r2SCAN+rVV10 with HSE06 band edges predicts that the Pm-3n Nb$_3$Pt(100)/F-43m BeTe(110) interface (remark: this method failed a lab check: a barrier's change between two metals on one substrate) has an electron barrier of 1.32 eV and a hole barrier of 1.06 eV.
r2SCAN+rVV10 with HSE06 band edges gives the I4$_1$/amd WB(001)/Pmmm KAuO$_2$(001) interface (remark: this method failed a lab check: a barrier's change between two metals on one substrate) an electron barrier of 2.01 eV and a hole barrier of 0.893 eV.
r2SCAN with HSE06 band edges gives Sb/α-Ga$_2$O$_3$(0001) (remark: this method failed its lab check) an electron barrier of 1.71 eV and a hole barrier of 2.91 eV.
r2SCAN+rVV10 with HSE06 band edges gives P42/mnm TaO2(100) on P2/c InTaO4(010) (remark: this method failed a lab check: a barrier's change between two metals on one substrate) an electron barrier of 0.60 eV and a hole barrier of 4.76 eV.
r2SCAN+rVV10 with HSE06 band edges gives the P4$_1$32 Nb$_3$Al$_2$C(100)/Ia-3 In$_2$O$_3$(100) interface (remark: this method failed a lab check: a barrier's change between two metals on one substrate) an electron barrier of -0.498 eV and a hole barrier of 3.10 eV.
r2SCAN with HSE06 band edges predicts that Ta/ZnS(110) (remark: this method failed a lab check: a barrier's change between two contacts on one III–V crystal; this method failed a lab check: a barrier's change between two nitrides or other such compounds on Si or Ge) has an electron barrier of 0.814 eV and a hole barrier of 2.54 eV. Experimentally, Ta on ZnS has a Schottky barrier for electrons of 1.1 eV (300 K, n-type, highest reported value).
r2SCAN+rVV10 with HSE06 band edges gives the R-3m PtCoO$_2$(0001)/Pnma BeAl$_2$O$_4$(010) interface (remark: this method failed a lab check: a barrier's change between two metals on one substrate) an electron barrier of 4.91 eV and a hole barrier of 3.49 eV.
r2SCAN+rVV10 with HSE06 band edges gives the P6$_3$/mmc Nb$_2$GaC(0001)/R-3m Ca$_2$Pt$_3$O$_8$(0001) interface (remark: this method failed a lab check: a barrier's change between two metals on one substrate) an electron barrier of 0.755 eV and a hole barrier of 2.21 eV.
r2SCAN+rVV10 with HSE06 band edges gives the I4/mmm Gd$_2$BiO$_2$(101)/Fm-3m Na$_2$Se(110) interface (remark: this method failed a lab check: a barrier's change between two metals on one substrate; 4f levels left out) an electron barrier of 0.68 eV and a hole barrier of 2.27 eV.
r2SCAN with HSE06 band edges gives ZrZn$_2$/AlN(000-1) (remark: this method failed its lab check) an electron barrier of 3.00 eV and a hole barrier of 2.61 eV.
r2SCAN+rVV10 with HSE06 band edges predicts that Bi(0001) on a B$_2$O$_3$(01−11) (trigonal boria type) substrate has an electron barrier of 2.75 eV.
r2SCAN+rVV10 with HSE06 band edges predicts that the P4/mmm NbIr(100)/Cmcm CaPtO$_3$(010) interface (remark: this method failed a lab check: a barrier's change between two metals on one substrate) has an electron barrier of 0.59 eV and a hole barrier of 2.52 eV.